Simulation summary

r2SCAN+rVV10 shifted to the HSE06 gap run on monoclinic C₂H₈NO₆P (No. 14) finished: refractive index at 589 nm in a direction 44° from the a axis = 1.49, refractive index along the b axis at 589 nm = 1.55, index of refraction at 589 nm for light polarized 24° from the c-axis = 1.56
r2SCAN+rVV10 run on triclinic C₁₅H₁₃NO₂ (No. 2) finished: electron effective mass mn* (density of states) = 6.1 m_0, effective density of states in the conduction band at 300 K = 3.8e+20 per cm³, energy separation to the next conduction band = 0.19 eV, hole eff. mass = 5.0 m_0, effective hole mass for density of states calculations = 5.1 m_0, valence band effective density of states Nv at 300 K = 2.9e+20 per cm³
PBEsol run on cubic Ir1 Ta3 (No. 223), keeping the Mo₃Ir lattice finished: density of states within about 0.2 eV of the Fermi energy = 0.495 states/eV per atom
r2SCAN0+SOC run on tetragonal Ge1 N2 O1 Ti1 (No. 107) finished: calculated Eg = 2.74 eV
r2SCAN run on tetragonal Fe2 Ge2 La3 N3 (No. 139) finished: dNN(Ge–N) = 1.91 angstrom, dNN(Fe–Ge) = 2.40 angstrom, dNN(La–N) = 2.45 angstrom
HSE06 run on trigonal Mo1 O6 W1 (No. 143), (2,2) superlattice finished: calculated Eg = 3.51 eV
r2SCAN run on hexagonal Au2 Ga2 Gd1 Zr1 (No. 187) finished: magnetic moment per atom = 1.29 μB/atom
HSE06 run on monoclinic Mn₂ZrF₈·6H₂O (No. 15) finished: calculated Eg = 5.52 eV
r2SCAN run on Ba3Tm4O9 (R32) finished: vibrational free energy at 50 K = 47 meV per atom, vibrational free energy at 100 K = 43 meV per atom, vibrational free energy at 200 K = 27 meV per atom, vibrational free energy at 298 K = 2 meV per atom, vibrational free energy at 600 K = -114 meV per atom, vibrational free energy at 1000 K = -326 meV per atom
r2SCAN+U run on trigonal F9 Ir2 Ni1 (No. 150), at T = 300 K finished: a-axis κph within one 100 nm crystallite = 2.7 W/m-K, lattice thermal conductivity along the b axis within a single 100 nm grain = 2.7 W/m-K, c-axis lattice thermal conductivity of a single 100 nm grain = 3.7 W/m-K
r2SCAN run on Nb2W5Mo5 (C2/m) finished: ħω_p = 6.69 eV, Fermi velocity vF (rms) = 8.21 ×10⁵ m/s, interconnect figure of merit ρλ = 9.44 ×10⁻¹⁶ Ω m², minimum plasma frequency = 6.57 eV, maximum Drude plasma frequency = 6.78 eV, resistivity–mean free path product along the best axis = 9.20 ×10⁻¹⁶ Ω m²
vdW-DF3-opt2 run on NaCl-type strontium monoselenide finished: elastic stiffness c33 = 109 GPa, elastic stiffness c44 = 21.4 GPa, elastic stiffness c66 = 21.4 GPa
PET-OMat-S (machine-learned potential) run on tetragonal Ag8 In1 (No. 139) (remark: without LO-TO splitting) finished: highest phonon wavenumber at q = 0 (without LO–TO splitting) = 135 1/cm
r2SCAN run on tetragonal La1 Pd1 Sn5 (No. 123) finished: dNN(Pd–Sn) = 2.84 angstrom, dNN(La–Sn) = 3.38 angstrom
r2SCAN shifted to the HSE06 gap run on Li2Pd(SO4)2 (P-1) finished: index of refraction at 589 nm for light polarized 17° from the c-axis = 1.64, refractive index n at 29° from [010] (λ = 589 nm) = 1.82, refractive index at 589 nm in a direction 18° from the a axis = 1.88
r2SCAN+rVV10 run on monoclinic Au3 Ba1 Bi1 (No. 12) finished: optical absorption per unit volume of a small spherical particle in water between 400 and 700 nm = 22 μm²/μm³, optical absorption per unit volume of a small spherical particle in water between 700 and 1350 nm = 5.6 μm²/μm³
HSE06+SOC run on CaZn2P2 (P-3m1) finished: Seebeck coefficient along a at zero doping and T = 900 K = -286 μV/K, thermopower S (undoped, c direction, 900 K) = 552 μV/K
HSE06+BSE run on CsNO3 (Pmmn), +1% biaxial strain in the (100) plane finished: binding energy Eb of the lowest-energy direct exciton = 4.128 eV
r2SCAN run on hexagonal Lu2 Mn12 P7 (No. 174) finished: cell volume per atom = 13.7 Å³/atom
r2SCAN+U run on La2NiO4 (P42/ncm) finished: maximum phonon frequency = 687 1/cm, average phonon wavenumber = 273 1/cm, Debye temperature ΘD based on the mean phonon frequency ⟨ω⟩ = 523 K, width of the widest forbidden frequency range between phonon bands = 0 1/cm, zero-point energy (ZPE) = 50.7 meV per atom, specific isochoric heat capacity cv at T = 298 K = 0.368 kJ/(kg K)
r2SCAN+rVV10 run on tetragonal La4 P5 Zr1 (No. 79) finished: elastic tensor component C11 = 187 GPa, elastic tensor component C12 = 47.8 GPa, elastic tensor component C13 = 28.6 GPa, elastic tensor component C33 = 160 GPa, elastic tensor component C44 = 37.9 GPa, elastic tensor component C66 = 56.4 GPa
HSE06 run on monoclinic O6 Os1 Pb2 Tl1 (No. 14) finished: calculated bandgap Eg for a single spin orientation = 0.94 eV
r2SCAN run on trigonal Al1 Ge1 P1 (No. 156), at T = 300 K finished: lattice thermal conductivity = 47 W/m-K, isotopically pure κph = 51 W/m-K, lattice thermal conductivity κL for 100 nm grains = 18 W/m-K, lattice thermal diffusivity = 28 mm²/s, ρc_v = 1.66 MJ/(m³ K), heat-capacity-weighted anharmonic linewidth-to-frequency ratio in percent = 0.34
r2SCAN+rVV10 run on tetragonal Ba1 Pa2 Se5 (No. 140) finished: DOS at the Fermi level (SOC included) = 0.73 per eV per atom